DFT results

- In4CuN4 (space group P-6m2, no. 187): DFT (r2SCAN) luminous transmittance in daylight (200 nm film) 4 %, negative of the ratio of the real to the imaginary part of the permittivity at 555 nm 0.00, reflectance at 555 nm 21 %, absolute reflectance anisotropy between polarizations at 555 nm 11 points